Computed values

Task: estimate the r2SCAN result for Ti2BaAs2O (P4/mmm).
Answer: energy above hull (E_hull) 0.0 meV per atom, cohesive energy Ec 5.15 eV atom⁻¹, electronic DOS g(EF) 0.12 per eV per atom, unrenormalised electronic heat capacity coefficient 1.68 mJ/(mol K²) and theoretical density 5.48 g/cm^3

Task: estimate the r2SCAN result for SnPt6Ni5 (Immm).
Answer: energy above hull (E_hull) 27 meV per atom, cohesive energy Ec 5.23 eV atom⁻¹, electronic DOS g(EF) 0.92 per eV per atom, unrenormalised electronic heat capacity coefficient 26.0 mJ/(mol K²), theoretical density 15.85 g/cm^3 and formation energy per atom including spin-orbit coupling -0.167 eV atom⁻¹

Q: What does r2SCAN give for GaTi6C4 (Cmcm)?
A: The energy above hull (E_hull) is 16 meV per atom, the cohesive energy Ec is 6.48 eV atom⁻¹, the electronic DOS g(EF) is 0.41 per eV per atom, the unrenormalised electronic heat capacity coefficient is 10.6 mJ/(mol K²) and the theoretical density is 5.11 g/cm^3.

Task: estimate the r2SCAN result for Mn5CuSe8 (F-43m).
Answer: energy above hull (E_hull) 17 meV per atom, cohesive energy Ec 3.60 eV atom⁻¹, electronic DOS g(EF) 0.38 per eV per atom, unrenormalised electronic heat capacity coefficient 12.6 mJ/(mol K²) and theoretical density 5.38 g/cm^3